First-principles data

LaCu2InO4 (lanthanum copper indium oxide) in C2/m, #12 by PBE -> cell volume V (16 atoms) 262.1 Å³